DFT results

ZrNi6Al (space group P4/mmm) / r2SCAN / lattice parameter a 3.663 Å / length of lattice vector c 7.073 Å / volumetric mass density 8.230 g/cm^3 / mean nearest-neighbor separation 2.500 Å / shortest bond length from Al to its first coordination sphere 2.469 Å / largest Al–ligand distance in the first coordination shell 2.590 Å
amorphous SiO2/largely crystalline HfO2 with an oxide layer of 75% Be and 25% Ca / r²SCAN with HSE06's opening (remark: a learned potential made the glass) / theoretical slab band gap 5.017 eV
WPd (space group P4/nmm) / PBEsol+DMFT / largest persistent d-electron local moment in the paramagnet 0.035 Bohr magnetons / instantaneous d-shell moment (maximum over sites) 0.799 Bohr magnetons / quasiparticle mass enhancement factor m*/mb 1.018
Hg8S6SeTe (space group R3m), on the lattice of Cd8S6SeTe / r2SCAN / mean nearest-neighbor separation 2.574 Å / average Hg-site bond length (4 nearest neighbors) 2.599 Å
ordered AgSn0.5Si0.5Te2 (space group Fmm2) / HSE06 + SOC / intrinsic carrier concentration at 600 K 3.1e+16 cm⁻³ / intrinsic carrier concentration at 900 K 6.5e+17 cm⁻³
WTiPd4 (space group P4/mmm) / SOGGA / atomic volume 14.6 Å3/atom
C19H15NO3S (space group P-1) / r²SCAN+rVV10 / magnitude of the S quadrupole coupling constant 48.2 MHz / maximum sulfur nuclear quadrupole resonance (NQR) frequency 25.5 MHz
TaCoNiAl5 (space group Pmm2), on the lattice of TaNbNiAl5 / LDA / mean density of states in a window of roughly ±0.2 eV centred on EF 0.509 states/eV per atom
ZnAlBO4 (space group Pnma) / r²SCANh / theoretical energy gap 6.07 eV
ZnMo2O7 (010) surface (space group P21) / r2SCAN / E_surf 0.19 J m⁻²
NbSeS (space group P-3m1), 4 + 4 superlattice / GFN1-xTB (tight binding) (remark: doubtful: it relaxed to a cell whose proportions differ from the given one's by over 8%) / atomic volume 16.3 Å3/atom
MgMn3Pt12 (space group P4/mmm) / r2SCAN / atomic volume 15.0 Å3/atom
MgNiAs2O7 (space group P21/c) / r²SCAN+U / EFG tensor eigenvalue Vzz for Mg -0.80 ×10²¹ V/m² / magnesium electric field gradient (EFG) asymmetry parameter 0.90 / magnitude of the Mg quadrupole coupling constant 3.84 MHz / maximum magnesium nuclear quadrupole resonance (NQR) frequency 1.03 MHz / EFG tensor eigenvalue Vzz for Ni 6.86 ×10²¹ V/m² / nickel electric field gradient (EFG) asymmetry parameter 0.35
Sr2ZnAl (space group P21/m) / r2SCAN / ΔEf -0.20 eV per atom
ZrZn (space group Pm-3m), holes / r²SCAN + SOC (remark: The undoped crystal's own electrons and holes change the coefficient by 10 μV/K or more up to 10²¹ per cm³ at 300 K, up to 10²¹ at 600 K and up to 10²¹ at 900 K, and the second set's often at heavier doping and lower temperature too. Those values hang on the overlap, and on giving electrons and holes the same relaxation time. HSE06 gives these bands no gap) / thermopower at 300 K for a doping level of 1e+18 cm⁻³ 19 μV K⁻¹ / thermopower at 300 K for a doping level of 1e+19 cm⁻³ 20 μV K⁻¹ / thermopower at 300 K for a doping level of 1e+20 cm⁻³ 26 μV K⁻¹ / thermopower at 300 K for a doping level of 1e+21 cm⁻³ 35 μV K⁻¹
Ca2GeSe4 (space group Pnma) / r²SCAN+rVV10 / effective mass of electrons 1.00 mₑ
Ti4WIr3 (space group I4/mmm) / r2SCAN / unscreened plasma frequency 3.93 eV / rms band velocity at the Fermi level 4.15 ×10⁵ m/s / product of resistivity and mean free path 13.9 ×10⁻¹⁶ Ω m² / smallest intraband plasma frequency 2.94 eV / max. plasma freq. 4.34 eV / product of bulk resistivity and mean free path (ρ0λ) along the optimal axis 11.3 ×10⁻¹⁶ Ω m²
Y2Pd5Cu5 (space group Pmmm) / r2SCAN / imaginary dielectric function ε2 (interband only) at 3 eV 9.8 / imaginary dielectric function ε2 (interband only) at 5 eV 5.1
CaPt4Ga2 (321) surface (space group I4/mmm) / r2SCAN / E_surf 1.01 J m⁻²
Ti3NbPd2 (space group P4/mmm) / WC / theoretical energy gap 0.00 eV
Cu2RhSn (space group P4/mmm) / r2SCAN / reflectivity (450 nm) 54 % / reflectivity (550 nm) 48 % / reflectivity (633 nm) 53 % / reflectivity (650 nm) 53 %
La4Te3S4 (space group C2/m) / r²SCAN+rVV10 / energy above the convex hull 28 meV atom⁻¹ / cohesive energy (E_coh) 5.45 eV per atom / volumetric mass density 5.02 g/cm^3 / formation energy with SOC -2.108 eV per atom
scheelite-type CaMoO4 / HSE06+BSE / binding energy of the lowest Q = 0 exciton 1.440 eV / energy of the lowest optically active exciton 3.964 eV / n(589 nm) with excitonic effects 2.078; vs observed: refractive index 1.97
MgInF5 (space group C2/c), holes in the valence band / HSE06 + SOC (remark: The holes are so heavy that they may hop rather than move in bands, which the calculation assumes) / thermopower at 900 K for a doping level of 1e+18 cm⁻³ 894 μV K⁻¹ / thermopower at 900 K for a doping level of 1e+19 cm⁻³ 696 μV K⁻¹ / thermopower at 900 K for a doping level of 1e+20 cm⁻³ 498 μV K⁻¹ / thermopower at 900 K for a doping level of 1e+21 cm⁻³ 301 μV K⁻¹
Cs2LaGaCl6 (space group Fm-3m) / r²SCAN+rVV10 / energy separation between the two highest valence bands 2.23 eV
BaCaAsI (space group R3m) / r²SCAN+rVV10 / effective mass of electrons 0.46 mₑ
AlAsSiS (space group P3m1) / PBEsol on HSE06 bands + SOC / orientation-averaged electron mobility at 300 K 58.82 cm²/Vs / mobility of electrons within the basal plane at T = 300 K 52.23 cm²/Vs / electron mobility μe in the c direction at 300 K 72.01 cm²/Vs / μh (300 K, directional average) 93.11 cm²/Vs / hole drift mobility μp (⊥ c, T = 300 K) 24.11 cm²/Vs
LuWO4Cl (space group P-1) / r2SCAN / highest polar longitudinal optical phonon frequency 1008 cm^-1
TlCeMgBr6 (space group P-31c) / r²SCAN+U / Ce local moment 1.01 Bohr magnetons
Nb2WS4Se2, substitutional P impurity at the Se site in a sheet, 1 in 8 / HSE06 / mean density of states in a window of roughly ±0.4 eV centred on EF 0.346 states/eV per atom
FeGe3 (space group P-1) / r2SCAN / G 45 GPa
Cs3Ca2NpS6 (space group C2/m) / r²SCAN+rVV10 / VBM-referenced center of mass of the occupied S 3p partial DOS -1.61 eV